Crystal	Space group	Case	Method	Result
cubic F6 Li1 Rb2 Y1	Fm-3m, #225	-	DFT-r2SCAN	atomic volume 15.5 Å³/atom
chalcopyrite AgGaS2	I-42d	-0.75% uniaxial strain along [001]	N12	energy relative to the unstrained structure 0.175 meV/atom; tension-positive uniaxial stress -0.275 GPa